Computed values

According to DFT-r2SCAN, ZrZnGaAl (Pmmm) has an electrons per atom (filled shells, Zr 4d) of 3.6, a band centre from the Fermi level (filled shells, Zr 4d) of -2.45 eV, an electrons per atom (filled shells, Zn 3d) of 9.9, a band centre from the Fermi level (filled shells, Zn 3d) of -7.75 eV, an electrons per atom (filled shells, Ga 4s) of 1.1 and a band centre from the Fermi level (filled shells, Ga 4s) of -7.10 eV.
According to DFT-r2SCAN, NaCu2AsSe4 (I-42m) has an electrons per atom (filled shells, Cu 3d) of 9.7, a band centre from the valence band top (filled shells, Cu 3d) of -1.94 eV, an electrons per atom (filled shells, As 4s) of 1.6, a band centre from the valence band top (filled shells, As 4s) of -12.59 eV, an electrons per atom (filled shells, As 4p) of 2.9 and an electrons per atom (filled shells, Se 4p) of 4.7.
At the r²SCAN+rVV10 level, C5H7FO4 (P21/c) shows an electron density of states mass of 11 m_e, an effective density of conduction states at 300 K of 8.7e+20 per cm³, a distance to the next conduction band of 0.00 eV, a hole mass of 22 m_e, a hole density of states mass of 18 m_e and an effective density of valence states at 300 K of 2e+21 per cm³.
According to r²SCAN+SOC, ScPtBi (F-43m) (remark: The undoped crystal's own electrons and holes change the coefficient by 10 μV/K or more up to 10¹⁹ per cm³ at 300 K, up to 10²⁰ at 600 K and up to 10²⁰ at 900 K, and the second set's often at heavier doping and lower temperature too. Those values, of which some even have their sign reversed, hang on the gap, and on giving electrons and holes the same relaxation time. HSE06 gives these bands no gap) has a undoped Seebeck coefficient with scattering by density of states (300 K) of -30 μV/K, a undoped Seebeck coefficient with scattering by density of states (600 K) of -15 μV/K and a undoped Seebeck coefficient with scattering by density of states (900 K) of -3 μV/K.